Simulation summary

[r2SCAN+rVV10] V2MoTe6 [C2/m]: unit cell volume = 462.4 Å³, number of atoms in the cell = 18
[OFR2] SrHfPd2 [P4/mmm]: volume of the conventional unit cell (4 atoms) = 84.84 Å³, volume per atom = 21.21 Å³
[r2SCAN] In3NAs2 [I-4m2]: unit cell volume (Z = 2) = 282.0 Å³
[r2SCAN] Zr2SiO6 [P-1]: volume of the unit cell (18 atoms) = 192.2 Å³, volume per atom = 10.68 Å³
[PBEsol] CaZn2Si2 [I4/mmm]: cell volume (Z = 2) = 175.4 Å³
[SevenNet-l3i5 (machine-learned potential)] Ni2PI [Pmn21]: volume of the conventional unit cell (8 atoms) = 145.4 Å³
[BLYP] platinum tetrafluoride [I41md]: cell volume (20 atoms) = 269.4 Å³
[r2SCAN] LaNiSnGe2 [I4mm]: unit-cell volume = 206.0 Å³, number of atoms in the cell = 10
[r2SCAN+rVV10] Cs2Mg24Te25 [I-4m2]: cell volume = 3468 Å³, number of atoms in the cell = 102
[PBE] InGaAlP3 [Cm]: volume of the unit cell (12 atoms) = 270.5 Å³, volume per atom = 22.54 Å³
[PBE+U] NaFeAsO4 [R-3]: volume of the unit cell (hexagonal axes) = 608.6 Å³, number of formula units Z = 6
[PBEsol] CdS [Pmmn]: volume of the conventional unit cell = 324.9 Å³, number of formula units Z = 6
[PET-OMat-S (machine-learned potential)] MgPrGa [P-62m]: unit-cell volume = 223.6 Å³, number of formula units Z = 3
[r2SCANh] BiNbO4 [Pnna]: unit cell volume = 333.4 Å³, number of atoms in the cell = 24, volume per atom = 13.89 Å³
[r2SCAN] K2Li2NpO4 [C2/m]: unit cell volume = 257.9 Å³, number of formula units Z = 2, volume per atom = 14.33 Å³
[MACE-MPA-0 (machine-learned potential)] K2Pd2CoS4 [Fmmm]: unit cell volume (Z = 4) = 877.4 Å³
[r2SCAN+rVV10] lutetium oxide [P42/nmc]: unit-cell volume = 141.6 Å³, number of atoms in the cell = 10
[MACE-MPA-0 (machine-learned potential)] AgAl [P2/m]: unit cell volume = 100.3 Å³, number of formula units Z = 3
[PET-OMat-S (machine-learned potential)] Al2GaPAs2 [Imm2]: unit-cell volume (Z = 2) = 271.8 Å³
[B3LYP] half-Heusler LuPtBi: volume of the unit cell = 304.0 Å³, number of atoms in the cell = 12, volume per atom = 25.33 Å³
[r2SCAN+D3(BJ)-ATM] fluorite-type strontium chloride [Fm-3m]: cell volume V (12 atoms) = 337.5 Å³
[r2SCAN] VNi6Pt [P-6m2]: unit-cell volume = 90.80 Å³, number of atoms in the cell = 8
[r2SCAN] Ti2VSi2Ge [Cmmm]: unit cell volume (Z = 2) = 171.5 Å³, volume per atom = 14.29 Å³
[r2SCAN] Ba2PrTaO6 [R-3]: unit cell volume (hexagonal axes) = 481.5 Å³, number of atoms in the cell = 30
[rev-vdW-DF2] Ag2InAlTe4 [I-4]: cell volume = 518.7 Å³, number of formula units Z = 2, volume per atom = 32.42 Å³
[r2SCAN] CaPdAuGe2 [I-4m2]: unit-cell volume = 195.4 Å³, number of atoms in the cell = 10
[r2SCAN] K2UPuO6 [Fm-3m]: cell volume V (Z = 4) = 637.6 Å³
[LDA] hcp scandium [P63/mmc]: unit cell volume (2 atoms) = 45.15 Å³, volume per atom = 22.58 Å³
[PET-MAD-S 1.6 (machine-learned potential)] HfW2MoN4 [P-3m1]: unit cell volume (8 atoms) = 83.45 Å³
[rev-vdW-DF2] GeAs4 [R-3m]: conventional cell volume (hexagonal axes) = 301.1 Å³, number of atoms in the cell = 15
[HSE06] BaNi3Ga2 [P6/mmm]: unit-cell volume = 100.0 Å³, number of atoms in the cell = 6
[r2SCAN] Pt5Cu [P4/mmm]: unit cell volume (6 atoms) = 88.34 Å³, volume per atom = 14.72 Å³